Simulation summary

1T-titanium(IV) selenide [P-3m1, trigonal] / rev-vdW-DF2 / total magnetic moment per atom 0.00 μB per atom